DFT results

Ba4Ti3O10 (space group Fmm2), electrons by r²SCAN with spin–orbit coupling → absolute Seebeck coefficient S(T = 900 K) at doping level N = 1e+18 cm⁻³ -716 μV K⁻¹, absolute Seebeck coefficient S(T = 900 K) at doping level N = 1e+19 cm⁻³ -518 μV K⁻¹, absolute Seebeck coefficient S(T = 900 K) at doping level N = 1e+20 cm⁻³ -321 μV K⁻¹, absolute Seebeck coefficient S(T = 900 K) at doping level N = 1e+21 cm⁻³ -150 μV K⁻¹
cubic Pu2O3 by r²SCAN+U → principal EFG component Vzz at the O site -0.75 ×10²¹ V/m², asymmetry parameter η of the O EFG tensor 0.52, modulus of the oxygen nuclear quadrupole coupling e²Qq/h 0.464 MHz, position of the highest-frequency peak in the oxygen NQR spectrum 0.133 MHz
orthorhombic Tl2AgVSe4 (space group Fddd, #70) by r²SCAN+rVV10 → shortest V–Se bond length 2.29 Å, shortest Ag–Se bond length 2.62 Å, shortest Tl–Se bond length 3.21 Å
monoclinic RbFeSe2 (space group C2/c, #15) by r²SCAN+rVV10 → ω_max 308 cm-1, mean phonon frequency 135 cm-1, Debye temperature θD from the average phonon frequency 259 K, maximum phonon gap 18 cm-1, zero-point vibrational energy 25.1 meV atom⁻¹, cV(298 K) 0.318 J/g·K
rhombohedral Mg2Al3CrS8 (space group R-3m, #166) by r²SCAN and HSE06 → electronic contribution to the dielectric constant 5.41, vibrational part of the static dielectric constant 4.41, optical refractive index 2.33, double refraction 0.095, R (below Eg) 0.159, αel 37.5 Å³ per formula unit
monoclinic Ca8Cu2Zn (space group Cm, #8) by r2SCAN → volume 32 Å3/atom
hexagonal Sc2O2S (space group P6_3/mmc, #194), N_{O}, under the most favorable growth conditions for the defect by r²SCAN with HSE06 band edges (remark: further charges may be stable) → formation energy at the VBM for charge state +1 2.54 eV, formation energy at the VBM for charge state 0 1.95 eV, formation energy at the VBM for charge state -1 2.30 eV
orthorhombic CaBiCr2O8 (space group F222, #22) by r²SCAN+U (remark: has imaginary modes; without LO-TO splitting) → ω_max(Γ) 889 cm-1
SrGaO2Cl (space group C2/m) by r2SCAN → average electron effective mass 0.43 m₀
triclinic C9H10N4S2 (space group P-1, #2), Si_{N}, crystallographic site 2i, (x, y, z) = (0.28, 0.49, 0.97) by r²SCAN+rVV10 with HSE06 band edges → (0/+) defect level above the top of the valence band 1.17 eV, (0/+) defect level below the bottom of the conduction band 3.03 eV, (-/0) defect level above the top of the valence band 2.41 eV, (-/0) defect level below the bottom of the conduction band 1.79 eV
Pd6MnNiS8 (space group P2/m) by PBEsol+DMFT → largest paramagnetic-state d-shell local moment at long times 4.115 Bohr magnetons, maximum instantaneous local moment of a d shell 4.209 Bohr magnetons
Rb2SrP2O7 (space group C2/c) by r2SCAN → distance to the convex hull 0.0 meV atom⁻¹, atomisation energy per atom 5.22 eV atom⁻¹, density 3.68 g/cm3